According to DFT-r2SCAN, Ag₃Au₂ (P-1, No. 2) has a total spin moment of 0.00 μB/formula unit. According to DFT-r2SCAN, Ba(O₂)₂ (C2/c, No. 15) (remark: the magnetic order is undecided) has a magnetic moment of 2.0 μB/formula unit. According to DFT-r2SCAN, Mg2Hf5O12 (P-1) has a total magnetic moment of 0.00 μB per formula unit. At the DFT-r2SCAN level, ZrCrCo (Amm2, No. 38) shows a net magnetisation per formula unit of 2.27 Bohr magnetons. At the DFT-r2SCAN level, Cs₂LiYF₆ (Fm-3m, No. 225) shows a magnetic moment of 0.00 μB per formula unit. At the PBE+U level, EuCu₄Ga₈ (Fmmm, No. 69) shows a net moment per formula unit of 0.00 μB. At the DFT-HSE06 level, CoSiO3 (Pbca) shows a total magnetic moment of 0.00 μB/formula unit. At the HSEsol level, K₂NaSb (P6₃/mmc, No. 194) shows a total magnetic moment of 0.00 μB per formula unit. According to DFT-r2SCAN, LaAuPb (F-43m, No. 216) has a total spin moment per formula unit of 0.00 μB. At the r2SCAN+rVV10 level, VOSe (P1) (remark: the magnetic order is undecided) shows a total magnetic moment of 1.00 μB per formula unit. According to DFT-HSE06, MgBe3SiB3P3O18 (P-6c2) has a total magnetic moment of 0.00 μB per formula unit. At the r2SCAN+rVV10 level, Li₃TlHgSe₃ (P222₁, No. 17) shows a net magnetisation per formula unit of 0.00 Bohr magnetons. According to DFT-PBE, RhZn (Pm-3m, No. 221) has a total spin moment of 0.00 μB/formula unit. According to DFT-r2SCAN, SiSe2 (I-42d) has a total spin moment of 0.00 μB per formula unit. At the DFT-r2SCAN level, ThCoGa (C2/m) shows a net magnetic moment of 0.00 μB/formula unit. According to DFT-r2SCAN, CdCr₂Te₄ (Fd-3m, No. 227) has a magnetic moment of 6.00 μB per formula unit. At the DFT-r2SCAN level, SrPdSb (Pnma, No. 62) shows a net moment per formula unit of 0.00 μB. According to DFT-r2SCAN, USeS (Immm) has a total spin moment of 2.65 μB/formula unit. At the DFT-PBE level, FeCoNi (I4mm) shows a net magnetic moment of 4.92 μB per formula unit. At the DFT-r2SCAN level, MgSi(BO₃)₂ (R-3, No. 148) shows a net magnetic moment of 0.00 μB/formula unit. According to SCAN+rVV10, V₂CoNi₂Si₄ (P3m1, No. 156) (remark: another spin order may be lower) has a net magnetisation per formula unit of 1.52 Bohr magnetons. At the r2SCAN+U level, Ag₃Ni₂PtO₆ (C2/m, No. 12) shows a magnetic moment of 3.0 μB per formula unit. At the r2SCAN+rVV10 level, K₃Th₂PuSe₆ (C2/m, No. 12) shows a net magnetic moment of 0.00 μB per formula unit. According to DFT-r2SCAN, V₇Ge₄ (P6₃/mmc, No. 194) has a magnetic moment per formula unit of 0.00 μB. At the DD-RSH-CAM level, K₂MnBr₄ (I4/mmm, No. 139) (remark: not the ground state) shows a total spin moment of 5.00 μB per formula unit. According to DFT-r2SCAN, Ca2Pd9B6 (P6/mmm) has a magnetic moment of 0.00 μB/formula unit. According to DFT-r2SCAN, HgBeF₄ (Ama2, No. 40) has a magnetic moment of 0.00 μB/formula unit. At the DFT-r2SCAN level, MnFeNi₆ (P4/mmm, No. 123) shows a total magnetic moment of 10.54 μB per formula unit. According to DFT-r2SCAN, Hf₄C₃N (Pm-3m, No. 221) has a net moment of 0.00 μB/formula unit. At the r2SCAN+rVV10 level, SrMgSn2O6 (R-3) shows a magnetic moment per formula unit of 0.00 μB. At the DFT-PBEsol level, Na₆CrS₄ (P6₃mc, No. 186) (remark: another spin order may be lower) shows a net magnetic moment of 4.00 μB per formula unit. According to HSEsol, CaMn₂Sb₂ (P-3m1, No. 164) has a magnetic moment of 0.00 μB per formula unit.